crystal; symmetry; functional; remark; result
Br5CoK2; I4mm, no. 107; r²SCAN+U+rVV10; -; magnetic moment 0.25 Bohr magnetons per atom
Al5Cu5Sr2; Cmmm, no. 65; DFT-r2SCAN; -; magnetic moment 0.00 Bohr magnetons per atom
iridium dinitride; P21/c, no. 14; B3LYP+SOC; without LO-TO splitting; highest Γ-point phonon frequency 908 cm^-1
KVCl4; I-4; r²SCAN+U+rVV10; -; "conduction-band effective mass parallel to the ab plane 7.1 mₑ; electron m* (∥ c) 13 mₑ"
LiMgAuS2; Pccm; DFT-r2SCAN; -; "Bader volume averaged over Li sites 3.9 Å^3; Bader volume averaged over Mg sites 6.3 Å^3; Bader volume averaged over Au sites 27.4 Å^3; Bader volume averaged over S sites 31.4 Å^3"
CaK4Np3O12; Im-3m, no. 229; DFT-r2SCAN; -; "G 56.8 GPa; E 145 GPa; Poisson ratio (ν) 0.27; density 5.87 g/cm3; inverse volume compressibility 106 GPa; A^U 0.68"
AgBr4CoRb; P21/m, no. 11; r²SCAN+U+rVV10; -; magnetic moment 0.00 Bohr magnetons per atom
La2CuIrO6; P21/m; r²SCAN+U; -; DOS at the Fermi level (SOC included) 0.17 per eV per atom